DFT results

With r2SCAN+rVV10, we obtain for P-3m1 Ta2C(10-10) on Pnma SrCaGe(100) (remark: this method failed a lab check: work of separation) a separation work of 2.27 J m-2.

With r2SCAN+rVV10, we obtain for the Sb (0001)/MoN-terminated MoN (112̄0) interface an ideal work of separation (W_sep) of 1.30 J m-2, an adhesion work (no more than twice the surface energy of the metal) of 0.60 J m-2, an angle of contact of 0 degrees and an interfacial spacing d of 2.33 Å.

Calculations on In₂O₃ (110) [Ia3̄]/K₂S (110) [Fm3̄m] with r2SCAN+rVV10 yield a separation work of 1.30 J m-2, a shortest interatomic distance across the interface of 2.45 Å and an interfacial dipole of 1.51 eV.

With r2SCAN+rVV10, we obtain for Pm-3m TbMg(100) on Cmcm CrB(111) a separation work of 3.30 J m-2, a shortest interatomic distance across the interface of 2.46 Å and a CPD of -2.22 eV.

Calculations on MgB₄ (001) [Pnma]/Bi₂O₂Se (112) [I4/mmm] with r2SCAN+rVV10 yield a separation work of 1.73 J m-2 and a shortest interatomic distance across the interface of 1.95 Å.

Calculations on HfSiS (001) [P4/nmm]/SrRuO₃ (101) [Pnma] with r2SCAN+rVV10 yield a separation work of 1.23 J m-2, a shortest interatomic distance across the interface of 2.08 Å and a CPD of -0.04 eV.

Calculations on PtCoO₂ (112̄0) [R3̄m]/PbTe (100) [Fm3̄m] with r2SCAN+rVV10 (remark: this method failed a lab check: work of separation) yield a separation work of 1.29 J m-2.

With r2SCAN+rVV10, we obtain for YbPd (110) [Pm3̄m]/Al (110) [Fm3̄m] a separation work of 2.46 J m-2, a shortest interatomic distance across the interface of 2.52 Å and a CPD of -0.924 eV.

Calculations on the V (110)/brookite-type TiO₂ (110) interface with r2SCAN+rVV10 (remark: this method failed a lab check: a work of adhesion's change between two substrates) yield an ideal work of separation (W_sep) of 2.89 J m-2, an adhesion work (no more than twice the surface energy of the metal) of 2.89 J m-2 and an angle of contact of 90.7 degrees.

With r2SCAN+rVV10, we obtain for Fm-3m Pt(100) on P63mc MoN(10-10) a separation work of 4.13 J m-2, a shortest interatomic distance across the interface of 1.95 Å and a CPD of 1.40 eV.

Calculations on Ta(110) on WC-ended W2C(110) (ζ-Fe2N structure) with r2SCAN+rVV10 (remark: this method failed its lab check) yield an ideal work of separation (W_sep) of 5.13 J m-2, an adhesion work (no more than twice the surface energy of the metal) of 5.13 J m-2 and an angle of contact of 37 degrees.

Calculations on Al₂O₃ (100) [C2/m]/SrTiO₃ (100) [Pm3̄m] with r2SCAN+rVV10 yield a separation work of 1.85 J m-2, a shortest interatomic distance across the interface of 1.97 Å and an interfacial dipole of 0.642 eV.